Computed values

orthorhombic Ba2MgP2 [No. 36]; HSE06+SOC; σ/τ (undoped, 900 K) 0.00034 ×10¹⁸ per Ω m s
CdZn3Te4 [P-43m], self-trapped electron; r²SCAN+rVV10 (remark: no self-trapped carrier was found); polaron self-trapping energy 0.00 eV
tetragonal LaNbRu [No. 129]; r2SCAN; Vzz at the La nucleus 1.80 ×10²¹ V/m²; asymmetry parameter of the electric field gradient at La 0.00; magnitude of the La quadrupole coupling constant 8.94 MHz; position of the highest-frequency peak in the lanthanum NQR spectrum 1.92 MHz; Vzz at the Nb nucleus 7.37 ×10²¹ V/m²; asymmetry parameter of the electric field gradient at Nb 0.00
orthorhombic GeRh2Sr2 [No. 43]; r2SCAN; ⟨q_Bader⟩(Sr) 1.29 e; ⟨q_Bader⟩(Rh) -1.13 e; ⟨q_Bader⟩(Ge) -0.33 e
francisite-type ClCu3O8Se2Y; r2SCAN; magnetic moment 0.20 Bohr magnetons per atom
ScAgTiS4 [Imma]; PET-OMAD-S (machine-learned potential); lowest optical-branch frequency at the BZ center (negative for an imaginary mode) 75.05 cm-1
monoclinic K3Pm2S6Tb [No. 12]; r²SCAN+rVV10; hole effective mass along the b axis 0.68 m0; hole eff. mass (a direction) 0.68 m0; hole effective mass mh* normal to the (001) plane 3.5 m0
triclinic CoFr2Li2O4 [No. 2]; r²SCAN+U; Vzz at the Co nucleus 4.74 ×10²¹ V/m²; asymmetry parameter of the electric field gradient at Co 0.99; magnitude of the Co quadrupole coupling constant 48.1 MHz; position of the highest-frequency peak in the cobalt NQR spectrum 9.22 MHz
LuNiSb(110) contacted by LaZn(110); r²SCAN+rVV10 with HSE06 band edges (remark: this method failed a lab check: a barrier's change between two metals on one substrate); n-type SBH 0.309 eV; p-type SBH 0.0349 eV
orthorhombic AuCa3 [No. 62]; r2SCAN; ρ 4.00 g/cc; decomposition energy (negative if stable) 1 meV per atom; cohesion energy 2.92 eV per atom; D(EF) 0.87 per eV per atom
amorphous Zn74Sn26 oxide; r²SCAN+rVV10 (remark: a learned potential made the glass); high-frequency relative permittivity (ε∞) 4.32; static dielectric constant 14.0
monoclinic Ba3CuGa2 [No. 15]; r2SCAN; density of states at the Fermi level 0.70 per eV per atom
MgGaAlS4 [Imma]; r²SCAN shifted to the HSE06 gap; calculated E_onset − Eg 0.32 eV; direct absorption edge (α = 10 μm⁻¹) 4.03 eV; α_direct at λ = 589 nm 0.69 per μm; ideal solar cell efficiency for a 0.5 μm thick absorber with direct absorption only 17.5 %
hexagonal Cu5Si (pentacopper silicide) [No. 189]; r2SCAN; modulus of rigidity 46 GPa; modulus of elasticity in tension 127 GPa
monoclinic Al2O7Ti2 [No. 15], at 12 GPa; HSE06+BSE; ground-state direct-exciton binding energy 0.992 eV; spectral position of the lowest-energy bright exciton 3.844 eV; refractive index n at 589 nm with electron-hole interaction 2.192
La6Al2GeS14 [P3]; r2SCAN (remark: signs depend on the cell's orientation); piezoelectric charge constant (d11) -0.4 pC/N; piezoelectric charge constant (d14) -0.8 pC/N; piezoelectric charge constant (d15) -4.9 pC/N; piezoelectric charge constant (d22) -0.6 pC/N; piezoelectric charge constant (d31) -7.0 pC/N; piezoelectric charge constant (d33) 13.9 pC/N